DFT results

r2SCAN meta-GGA run on SnBe3Ru8Cr4 [Pm-3m, no. 221] finished: unit cell volume = 202.0 Å³, number of formula units Z = 1, volume per atom = 12.62 Å³
r²SCAN+rVV10 run on Mg2Ag6Ga [P-62m] finished: unit cell volume (9 atoms) = 152.6 Å³
BEEF-vdW run on Cd2GeSiP4 [I-4] finished: volume of the unit cell = 361.9 Å³, number of formula units Z = 2, volume per atom = 22.62 Å³
MACE-MPA-0 (machine-learned potential) run on AlRu2YSi [I4mm, no. 107] finished: unit-cell volume = 176.4 Å³, number of atoms in the cell = 10
r²SCAN+U run on FeCuAgO2ClF [P4/nmm, no. 129] finished: unit cell volume (Z = 2) = 198.4 Å³
PET-OMat-S (machine-learned potential) run on Mg4Ba2Te5S [C2, no. 5] finished: unit cell volume = 770.8 Å³, number of atoms in the cell = 24
PET-MAD-S 1.6 (machine-learned potential) run on Mg3S2Te [Cm] finished: unit-cell volume = 623.1 Å³, number of atoms in the cell = 24, volume per atom = 25.96 Å³
PET-OMat-S+D3(BJ) (machine-learned potential) run on Ga2ScYN4 [I-4, no. 82] finished: volume of the conventional unit cell (16 atoms) = 218.5 Å³
r2SCAN meta-GGA run on AlNiCoHf [F-43m, no. 216] finished: conventional cell volume (Z = 4) = 222.4 Å³
vdW-DF run on PtIrO4 [Cmmm, no. 65] finished: conventional cell volume = 137.6 Å³, number of atoms in the cell = 12
DFT (PBEsol) run on cristobalite-type GeO2 [P4_12_12, no. 92] finished: unit-cell volume (Z = 4) = 178.2 Å³, volume per atom = 14.85 Å³
SOGGA run on AlIn3N3P [P3m1, no. 156] finished: unit-cell volume = 128.8 Å³, number of formula units Z = 1, volume per atom = 16.10 Å³